r2SCAN predicts that Zr5Fe4Cu (P4/mmm) has a largest on-site spin moment (sphere-integrated) of 1.97 Bohr magnetons. r2SCAN gives Zr2Ir3Si4 (Cmce) an absorptive part of the interband relative permittivity at 3 eV of 12 and an absorptive part of the interband relative permittivity at 5 eV of 11. vdW-DF2 gives CdPbAs2 (P-4m2) a θD^el of 155.5 K. r2SCANh predicts that Cu2Mg28GaAlO32 (Cmmm) has an enthalpy of formation of -2.8 eV per atom.